{"compound": "MoTiBr6", "space_group": "#84", "method": "r2SCAN+U+rVV10", "theoretical band gap [eV]": 1.6}
{"compound": "Rh7Sc5Pr4O24", "space_group": "#1", "method": "HSE", "remark": "4f levels left out", "theoretical band gap [eV]": 2.7}
{"compound": "sinoite (Si2N2O)", "method": "PBE0@PBE", "theoretical band gap [eV]": 7.3}
{"compound": "In2AlN3", "space_group": "C2/m", "method": "HSEsol", "theoretical band gap [eV]": 1.7}